Calculated properties

When monoclinic Ce₃LaN₆Y₂ [C2/m, no. 12] is calculated with DFT (r2SCAN), the magnetic moment per atom is 0.00 μ_B/atom. We ran r2SCAN+rVV10 on monoclinic Bi₂Cs₂PuS₆ [C2/m, no. 12] and found that its ΔE_hull is 2 meV/atom, its cohesive energy is 3.80 eV atom⁻¹, its ρ_calc is 5.31 g/cm3 and its DFT+SOC formation energy is -1.126 eV atom⁻¹. When the Cs₂O(0001)/In₄Sn₃O₁₂(001) interface is calculated with r2SCAN+rVV10, the work of separation is 0.57 J m⁻², the d_min (film–substrate) is 2.98 Å and the interface dipole barrier is -3.02 eV. We ran r2SCAN+rVV10 on rhombohedral Bi₂HgRb₄ [R3̄m, no. 166] and found that its mean atoms-in-molecules (AIM) basin volume for Rb is 36.2 Å^3, its mean atoms-in-molecules (AIM) basin volume for Hg is 47.0 Å^3 and its mean atoms-in-molecules (AIM) basin volume for Bi is 71.2 Å^3. When orthorhombic AgO₁₀Ti₂TlV₂ [Pna2₁, no. 33] is calculated with r2SCAN+U, the volume per atom is 14.9 Å3/atom. When K2YBiS4 [P2/m] (+1.5% uniaxial strain along [100]) is calculated with DFT (r2SCAN), the lowest zone-center optical phonon frequency (negative if imaginary) is 53.48 cm⁻¹. We ran DFT (r2SCAN) on cubic MoTaTiW [F4̄3m, no. 216] and found that its ρ_calc is 12.97 g/cm3, its avg. NN distance r_NN is 2.765 Å, its length of lattice vector a is 6.386 Å and its Ti-site bond length averaged over the 8 nearest neighbours is 2.765 Å. We ran DFT (r2SCAN) on GdNi2Sn2 [P4/nmm] and found that its calculated band-gap energy is 0.00 eV. We ran r2SCAN with HSE06 band edges on a C-on-N substitution in trigonal Ba₃N₈O₆P₆ [P3̄, no. 147] (Wyckoff position 2d (1/3, 2/3, 0.57)) (remark: further charges may be stable) and found that its PL FWHM (300 K, electron capture, initial charge 0) is 0.76 eV. When orthorhombic Ir₅W [Cmmm, no. 65] is calculated with DFT (r2SCAN) (remark: metallic, and in good metals electrons carry most of the heat), the Pugh's ratio B/G is 1.65, the longitudinal elastic wave velocity (v_l) is 5.50 km s⁻¹, the v_t is 3.19 km s⁻¹, the mean acoustic wave velocity is 3.54 km s⁻¹, the T_Debye is 433 K and the minimum phonon thermal conductivity is 1.1 W/m·K. We ran hybrid DFT (HSE06) on Ni5GeAl [P4/mmm] (remark: doubtful: it relaxed to a cell whose proportions differ from the given one's by over 8%) and found that its electronic DOS in a window of about ±0.2 eV centered on the Fermi energy is 0.300 states/eV per atom. When Ni3Ir [Cmmm] is calculated with DFT (r2SCAN), the g(E_F) is 1.00 per eV per atom. We ran r2SCAN+U on rhombohedral Fe₃Ni₂O₂₄P₆Sn [R3, no. 146] and found that its shear modulus is 53.4 GPa, its Young's modulus E is 141 GPa, its Poisson's coefficient ν is 0.32, its ρ_calc is 3.71 g/cm3, its inverse volume compressibility is 129 GPa and its universal anisotropy is 0.16. We ran DFT (r2SCAN) on orthorhombic CrCuInS₄ [Imma, no. 74] and found that its on-site magnetic moment m_Cu is -0.28 μB and its on-site magnetic moment m_Cr is 2.71 μB. We ran r2SCAN+rVV10 on triclinic C₂₆H₂₂N₆ [P1̄, no. 2] and found that its conduction-band effective mass is 10.00 mₑ. When tetragonal HfRh₂Sn [I4/mmm, no. 139] is calculated with DFT (r2SCAN), the CIE 1976 lightness is 78, the a* coordinate in CIELAB color space is -3, the b* (CIELAB color) is -1 and the CIELAB chroma C* is 3. We ran DFT (r2SCAN) on monoclinic C₃Cr₂La₂ [C2/m, no. 12] and found that its electronic DOS in a window of about ±0.2 eV centered on the Fermi energy is 0.601 states/eV per atom. We ran DFT (r2SCAN) on cubic Ca₃Ir₃Si₈ [F4̄3m, no. 216] and found that its g(E_F) is 0.30 per eV per atom. We ran r2SCAN+rVV10 on tetragonal As₄BeCdSn₂ [I4̄2m, no. 121] and found that its rms displacement of As along c at 298 K is 0.095 Å and its root-mean-square displacement of arsenic perpendicular to the c axis at 298 K is 0.095 Å. When monoclinic CaNiO₇P₂ [P2₁/c, no. 14] is calculated with hybrid DFT (HSE06), the magnitude of the largest Ni magnetic moment within atomic spheres is 1.75 μB. We ran HSE06+BSE on trigonal IO₆RhSr [P312, no. 149] and found that its energy of the lowest optically active exciton is 2.408 eV. When orthorhombic AuMn₃Pt₄ [Pmmm, no. 47] is calculated with DFT (r2SCAN), the C44 is 96.1 GPa, the C55 is 107 GPa and the C66 is 109 GPa. When Mn3GeN [Cmcm] is calculated with DFT (r2SCAN), the ρλ figure of merit along the worst transport axis is 34.3 ×10⁻¹⁶ Ω m². We ran PBEsol+DMFT on monoclinic NiPSe₃ (nickel phosphorus triselenide) [C2/m, no. 12] (remark: not the ground state) and found that its highest long-lived on-site d-electron moment in the paramagnetic (PM) phase is 1.776 μB and its highest instantaneous on-site magnetic moment of the d electrons is 1.851 μB. We ran DFT (r2SCAN) on Gd6IrO12 [R-3] and found that its O 2p orbital occupancy per atom is 4.9 and its DOS-weighted average of E − E_VBM over occupied O 2p states is -2.10 eV. When Al on Si's site next to Si on Hf's site in HfSiO4 [I41/amd] is calculated with DFT (r2SCAN) (remark: Al_Si–Si_Hf can rearrange into a lower defect), the complex binding energy (> 0 is attractive) for Al_Si× + Si_Hf× ⇌ (Al_Si-Si_Hf)× is 0.83 eV, the complex binding energy (> 0 is attractive) for Al_Si′ + Si_Hf× ⇌ (Al_Si-Si_Hf)′ is 0.65 eV, the complex binding energy (> 0 is attractive) for Al_Si′ + Si_Hf′ ⇌ (Al_Si-Si_Hf)′′ is 0.27 eV and the complex binding energy (> 0 is attractive) for Al_Si′ + Si_Hf′′ ⇌ (Al_Si-Si_Hf)′′′ is -0.23 eV. We ran r2SCAN+rVV10 on orthorhombic AgBaLaSe₃ [Pnma, no. 62] and found that its mean net atomic charge of Ag from Bader analysis is 0.15 e, its mean net atomic charge of Ba from Bader analysis is 1.44 e, its mean net atomic charge of La from Bader analysis is 1.86 e and its mean net atomic charge of Se from Bader analysis is -1.15 e. When tetragonal AgCuLa₂O₂Te₂ [P4̄m2, no. 115] is calculated with DFT (r2SCAN), the mean on-site force constant Φ_ii of Ag is 53 N/m, the mean on-site force constant Φ_ii of La is 158 N/m, the mean on-site force constant Φ_ii of Cu is 17 N/m, the mean on-site force constant Φ_ii of O is 118 N/m and the mean on-site force constant Φ_ii of Te is 92 N/m. When the tetragonal CuGa₃P₂Se₂ (001) surface [P4̄m2, no. 115] is calculated with r2SCAN+rVV10, the surface energy σ is 0.52 J m⁻². We ran DFT-PBEsol on the orthorhombic Cu₂GaNi₃ (010) surface [Cmmm, no. 65] (d_slab = 10.9 Å) and found that its surface energy σ is 2.31 J m⁻². We ran DFT (r2SCAN) on orthorhombic Ir₆Y₅Zr [Cmmm, no. 65] and found that its shear modulus is 39.8 GPa, its Young's modulus E is 109 GPa, its Poisson's coefficient ν is 0.38, its ρ_calc is 11.9 g/cm3, its inverse volume compressibility is 147 GPa and its universal anisotropy is 1.1. We ran DFT (r2SCAN) on orthorhombic InMgS₄Y [Imma, no. 74] and found that its 1D u_rms(Y) at 298 K is 0.101 Å, its 1D u_rms(Mg) at 298 K is 0.117 Å, its 1D u_rms(In) at 298 K is 0.098 Å and its 1D u_rms(S) at 298 K is 0.101 Å.